Calculated properties

With DFT-r2SCAN, we obtain for TaIrGe (F-43m, No. 216) a powder d of 22.0 pm/V, a largest d with pump and harmonic polarised alike of 30.1 pm/V, a refractive index of 4.056 and a Miller ratio of 0.006 pm/V. With DFT-r2SCAN, we obtain for Ag3Mg2SbO6 (P3_112, No. 151) a powder d of 0.00 pm/V, a largest d with pump and harmonic polarised alike of 0.01 pm/V and a Miller ratio of 0.000 pm/V. With DFT-r2SCAN, we obtain for TlSmP2Se6 (P2_1, No. 4) a powder d of 19.1 pm/V, a largest d with pump and harmonic polarised alike of 38.0 pm/V and a Miller ratio of 0.071 pm/V. With DFT-r2SCAN, we obtain for Tl4GeS4 (Cc, No. 9) a powder d of 12.8 pm/V, a largest d with pump and harmonic polarised alike of 25.0 pm/V and a Miller ratio of 0.043 pm/V. Calculations on BaB4S7 (Pmn2_1, No. 31) with DFT-r2SCAN yield a powder d of 8.37 pm/V, a largest d with pump and harmonic polarised alike of 17.6 pm/V and a Miller ratio of 0.070 pm/V. With DFT-r2SCAN, we obtain for Sc2Zr5O13 (R3, No. 146) a powder d of 0.26 pm/V, a largest d with pump and harmonic polarised alike of 0.39 pm/V and a Miller ratio of 0.005 pm/V. With DFT-r2SCAN, we obtain for In2Te2S (Imm2, No. 44) a powder d of 56.5 pm/V, a largest d with pump and harmonic polarised alike of 89.9 pm/V and a Miller ratio of 0.181 pm/V. Calculations on SmZrF7 (P2_1, No. 4) with DFT-r2SCAN yield a powder d of 0.05 pm/V, a largest d with pump and harmonic polarised alike of 0.08 pm/V and a Miller ratio of 0.028 pm/V. With DFT-r2SCAN, we obtain for ordered Ge0.3125Si0.6875 (P1, No. 1) a powder d of 0.92 pm/V, a largest d with pump and harmonic polarised alike of 1.69 pm/V and a Miller ratio of 0.001 pm/V. Calculations on trigonal KLiSO4 with DFT-r2SCAN yield a powder d of 0.55 pm/V, a largest d with pump and harmonic polarised alike of 0.74 pm/V and a Miller ratio of 0.328 pm/V. Calculations on Li2B3O4F3 (P212121) with DFT-r2SCAN yield a powder d of 0.08 pm/V, a largest d with pump and harmonic polarised alike of 0.11 pm/V and a Miller ratio of 0.077 pm/V. With DFT-r2SCAN, we obtain for Al3O3(PO4) (R3m) a powder d of 0.48 pm/V, a largest d with pump and harmonic polarised alike of 0.82 pm/V and a Miller ratio of 0.086 pm/V. Calculations on α-ZnCl2 with DFT-r2SCAN yield a powder d of 1.47 pm/V, a largest d with pump and harmonic polarised alike of 2.01 pm/V and a Miller ratio of 0.184 pm/V. Calculations on InSbSe (Pm, No. 6) with DFT-r2SCAN yield a powder d of 18.3 pm/V, a largest d with pump and harmonic polarised alike of 27.0 pm/V and a Miller ratio of 0.058 pm/V. With DFT-r2SCAN, we obtain for Bi6ZrO8(PO4)2 (C2, No. 5) a powder d of 1.06 pm/V, a largest d with pump and harmonic polarised alike of 1.50 pm/V and a Miller ratio of 0.021 pm/V. Calculations on Ba2MgGe2O7 (P-421m) with DFT-r2SCAN yield a powder d of 0.04 pm/V, a largest d with pump and harmonic polarised alike of 0.05 pm/V and a Miller ratio of 0.005 pm/V. Calculations on ordered MgSe0.5S0.5 (P-4m2, No. 115) with DFT-r2SCAN yield a powder d of 1.93 pm/V, a largest d with pump and harmonic polarised alike of 2.64 pm/V and a Miller ratio of 0.071 pm/V.